Simulation summary

r²SCAN predicts that KCu2NbSe4 in Ama2 has a shear modulus of 10 GPa and a Young's modulus of 27 GPa.

r²SCAN predicts that ordered Na0.5Li0.5YS2 in Imma has a hole mass (along a) of 1.1 m_e, a hole mass (along c) of 1.4 m_e and a hole mass (along b) of 1.8 m_e.

r²SCAN with HSE06 band edges predicts that a copper vacancy in AgCu2PS4 in Pmn2_1 has a transition level above valence band (0/-1) of 0.11 eV and a transition level below conduction band (0/-1) of 2.31 eV.

r²SCAN+rVV10 gives HfNbS4 in C2/m a volume of 21 Å³/atom.

HSE gives orthorhombic CaPbO3 a calculated least direct gap of 1.71 eV, a calculated band gap with spin-orbit coupling of 1.70 eV and a calculated least direct gap with spin-orbit coupling of 1.70 eV.

r²SCAN gives Zr6OS in R-3 a colour CIELAB (L*) of 78, a colour CIELAB (a*) of 1, a colour CIELAB (b*) of 0.00 and a colour CIELAB (C*) of 1.

N12 predicts that CuAl in P-6m2 (remark: doubtful: it relaxed to a cell whose proportions differ from the given one's by over 8%) has a formation energy of 0.1 eV/atom. Experimentally, CuAl (C2/m) has a formation enthalpy of -9.8 kcal/mol, or -0.212 eV/atom (298 K).

HSE gives RaMn2O4 in P2_1/m a sizes of the largest moments within atomic spheres (Mn) of 3.34 μB.

PET-OMat-S (machine-learned potential) predicts that Al5Ni in P4/mmm has a bulk modulus of 91 GPa.

r²SCAN gives Zr3Ni2CuSn3(11-20) in P3m1 (spin polarisation off) a work function of 4.3 eV.

r²SCAN gives TiNbSb in I4/mmm a states at the Fermi level per eV per atom of its element (Ti 3d) of 1.11, a states at the Fermi level per eV per atom of its element (Nb 4d) of 0.48, a states at the Fermi level per eV per atom of its element (Sb 5s) of 0.010 and a states at the Fermi level per eV per atom of its element (Sb 5p) of 0.11.

r²SCAN predicts that PmCoH6 in R-3m has a hole mass (in the ab plane) of 6.9 m_e and a hole mass (along c) of 7.5 m_e.

r²SCAN predicts that LaCo2B2(105) in I4/mmm (spin polarisation off) has a surface energy of 1.9 J/m2.

r²SCAN+rVV10 predicts that CdSnSbP in I2_12_12_1 has a mean on site force constant (Cd) of 84 N/m, a mean on site force constant (Sn) of 154 N/m, a mean on site force constant (Sb) of 137 N/m and a mean on site force constant (P) of 136 N/m.

r²SCAN gives YRh4In in F-43m (remark: metallic, and in good metals electrons carry most of the heat) a bulk over shear modulus of 2.88, a longitudinal sound speed of 5.05 km/s, a transverse sound speed of 2.46 km/s, a mean sound speed of 2.76 km/s, a Debye temperature of 320 K and a minimum lattice thermal conductivity of 0.84 W/(m K).

r²SCAN gives Hf2ZrMo in P4/mmm a bulk modulus of 116 GPa.

r²SCAN gives Y2TiGaN in P4/mmm a mean interband ε2 from 800 to 2500 nm of 20.

HSE gives NaSrYCl6 in P-31c a calculated band gap of 6.3 eV.

r²SCAN gives La5CoSn in P4/mmm a magnetisation of 0.079 T and a spin polarisation at Fermi level of 21 %.

r²SCAN predicts that TiAl5 in C2/m has a lattice constant a of 5.018 Å, a lattice constant b of 8.487 Å and a lattice constant c of 4.840 Å.

HSE gives C10H10N2O in P-1 a calculated band gap of 3.7 eV.

r²SCAN predicts that Zn2PtO4 in P4_322 (T/K = 600) has a median free path (heat carriers) of 100 nm, a median speed (heat carriers) of 2.8 km/s and a median lifetime (heat carriers) of 31 ps.

HSE gives α-Ca a magnetic moment of 0.0 μB/atom.

r²SCAN gives Ca3Fe2Cu2As4 in Pm a magnetic moment of 0.0 μB/atom.

r²SCAN+U gives ZnCr2TiO6 in R3 a calculated least direct gap slope with log volume of 0.99 eV, a log moment slope with log volume of 0.16 and a hydrostatic bulk modulus of 211 GPa.

HSE06+BSE gives C2H4N2O2 in P2_1/c a binding energy of the lowest direct exciton of 1.797 eV, an energy of the lowest bright exciton of 4.136 eV and a refractive index at 589 nm with excitons of 1.800.

r²SCAN predicts that MgMnRhCu in I-4m2 has a colour CIELAB (L*) of 81, a colour CIELAB (a*) of 3, a colour CIELAB (b*) of 0.00 and a colour CIELAB (C*) of 3.

r²SCAN predicts that Li2MgIr in P-43m has a states at the Fermi level per eV per atom of its element (Ir 5d) of 0.52.

r²SCAN with HSE06 band edges gives a native calcium interstitial in CaSc2S4 in Pnma (remark: further charges may be stable) a transition level above valence band (+2/+1) of 2.17 eV, a transition level below conduction band (+2/+1) of 0.10 eV, a transition level above valence band (+1/0) of 2.24 eV and a transition level below conduction band (+1/0) of 0.02 eV.

r²SCAN+U gives CuZnVO4 in R-3 a magnetic moment of 0.0 μB/atom.

r²SCAN predicts that YCrOTe2 in C2/m has a states at the Fermi level of 0.23 per eV per atom.

r²SCAN+rVV10 predicts that a self-trapped hole in Rb2YScTe4 in P2/m (remark: no self-trapped carrier was found) has a trapping energy of 0.00 eV.